CeCuPH (#164) was studied in r²SCAN, where its energy above hull equals 0.0 meV/atom, its cohesive energy equals 4.36 eV/atom, its states at Fermi level equals 0.29 per eV per atom, its unenhanced Sommerfeld coefficient equals 2.68 mJ/(mol K²) and its density equals 6.41 g/cm³. a-AlBaOxNy (Al:Ba = 89:11, O:N = 57:43) was studied in r2SCAN+rVV10 (remark: a learned potential made the glass), where its vibrational entropy at 300 K equals 1.72 k_B per atom and its zero-point energy equals 87.7 meV/atom. Within r²SCAN, Mn3CrSe6 (#146) is found to have an energy above hull of 46 meV/atom, a cohesive energy of 3.59 eV/atom, a states at Fermi level of 0.29 per eV per atom, an unenhanced Sommerfeld coefficient of 6.9 mJ/(mol K²) and a density of 5.49 g/cm³. GaSiAsSe (P3m1) was studied in r2SCAN+rVV10, where its isochoric heat capacity (50 K) equals 26.4 J/(mol K), its isochoric heat capacity (100 K) equals 54.0 J/(mol K), its isochoric heat capacity (200 K) equals 80.8 J/(mol K), its isochoric heat capacity (298 K) equals 90.0 J/(mol K), its isochoric heat capacity (600 K) equals 97.2 J/(mol K) and its isochoric heat capacity (1000 K) equals 98.8 J/(mol K). ordered Sc0.5Al0.5N (#156) was studied in GGA-PBEsol, where its lowest optical phonon at the zone centre (negative if imaginary) equals 208.8 cm⁻¹, its mean linear thermal expansion coefficient at 300 K equals 3.366 10⁻⁶/K, its mean Grüneisen parameter at 300 K equals 0.678, its heat capacity at constant pressure at 300 K equals 34.56 J/(mol K) and its entropy at 298.15 K equals 28.14 J/(mol K). Within r²SCAN, La8RuIrPd2 (#10) is found to have an energy above hull of 65 meV/atom, a cohesive energy of 4.91 eV/atom, a states at Fermi level of 0.83 per eV per atom, an unenhanced Sommerfeld coefficient of 23.6 mJ/(mol K²), a density of 6.90 g/cm³ and a formation energy with spin-orbit coupling of -0.485 eV/atom. a-HfYOxNy (Hf:Y = 67:33, O:N = 72:28) was studied in r2SCAN+rVV10 (remark: a learned potential made the glass), where its vibrational entropy at 300 K equals 2.55 k_B per atom and its zero-point energy equals 64.5 meV/atom. V2NbMoTe8 (#25) was studied in PBEsol+DMFT, where its electronic heat capacity coefficient γ equals 57.49 mJ/(mol K²).